Calculated properties

Cr$_{2}$CaS$_{4}$ in Imma
functional: DFT-r2SCAN
bulk-to-shear modulus ratio: 1.50
P-wave velocity V$_{P}$: 6.43 km s⁻¹
transverse acoustic velocity: 3.82 km s⁻¹
average sound velocity: 4.23 km s⁻¹
Debye temperature: 467 K
κ$_{min}$: 1.1 W/m-K

CoCuTe$_{4}$ in C2/m
functional: DFT-r2SCAN
V$_{zz}$(Cu): -3.23 ×10²¹ V/m²
EFG asymmetry parameter η at the Cu site: 0.13
magnitude of e²qQ/h at the Cu site: 17.2 MHz
highest-frequency Cu NQR line: 8.60 MHz
V$_{zz}$(Co): 0.96 ×10²¹ V/m²
EFG asymmetry parameter η at the Co site: 0.31